Calculated properties

We ran r2SCAN meta-GGA on AgGaCr₄Se₈ (space group F-43m, No. 216) and found that its mean atoms-in-molecules (AIM) charge on Ag is 0.35 e, its mean atoms-in-molecules (AIM) charge on Ga is 1.09 e, its mean atoms-in-molecules (AIM) charge on Cr is 1.26 e and its mean atoms-in-molecules (AIM) charge on Se is -0.81 e.